DFT results

CaYB2O6 in R-3 was studied in BLYP, where its cell volume V (hexagonal axes, 30 atoms) equals 388.5 Å³.

monoclinic BaS₆ in C2/c was studied in MACE-MPA-0 (machine-learned potential), where its cell volume V (Z = 4) equals 820.0 Å³.

rock-salt europium monoxide was studied in DFT-HSE06, where its cell volume V (Z = 4) equals 134.5 Å³.

cubic boron arsenide was studied in r²SCAN+rVV10, where its cell volume V equals 108.9 Å³ and its number of formula units Z equals 4.

CoO₂Pd delafossite was studied in vdW-DF2, where its cell volume V (hexagonal axes) equals 136.4 Å³, its number of formula units Z equals 3 and its volume per atom equals 11.37 Å³.

tetragonal Co₃V₂Zr in P4/mmm was studied in MACE-MPA-0 (machine-learned potential), where its cell volume V (6 atoms) equals 79.70 Å³ and its volume per atom equals 13.28 Å³.

triclinic Cd₅S₄Te₂Zn in P1 was studied in DFT-r2SCAN, where its cell volume V equals 326.3 Å³, its number of formula units Z equals 1 and its volume per atom equals 27.19 Å³.

triclinic F₆HNaOTe in P1 was studied in r²SCAN+rVV10, where its cell volume V (10 atoms) equals 140.2 Å³ and its volume per atom equals 14.02 Å³.

Br3F in Cmc21 was studied in HSE06+D3, where its cell volume V (16 atoms) equals 502.2 Å³.

Within PET-OMAD-S (machine-learned potential), tetragonal AgAl₃Ti₄ in I4/mmm is found to have a cell volume V (Z = 2) of 254.4 Å³ and a volume per atom of 15.90 Å³.

Within DFT-r2SCAN, Cu2ZnTiSe4 in I-42m is found to have a cell volume V (16 atoms) of 351.7 Å³.

Within DFT-PBEsol, monoclinic As₂NaO₇Sc in C2 is found to have a cell volume V (22 atoms) of 290.3 Å³ and a volume per atom of 13.20 Å³.

Within DFT-r2SCAN, cubic Cs₂GeI₆ in Fm-3m is found to have a cell volume V (36 atoms) of 1577 Å³.

orthorhombic Co₃Cu₅ in Pmm2 was studied in DFT-HSE06, where its cell volume V equals 96.86 Å³, its number of formula units Z equals 1 and its volume per atom equals 12.11 Å³.

Within PET-MAD-S 1.6 (machine-learned potential), monoclinic O₄TiW in Cm is found to have a cell volume V of 297.4 Å³, a number of formula units Z of 4 and a volume per atom of 12.39 Å³.

Within SevenNet-l3i5 (machine-learned potential), tetragonal Ga₂TaTi₄V in I4/mmm (remark: doubtful: it relaxed to a cell whose proportions differ from the given one's by over 8%) is found to have a cell volume V of 258.2 Å³, a number of atoms in the cell of 16 and a volume per atom of 16.14 Å³.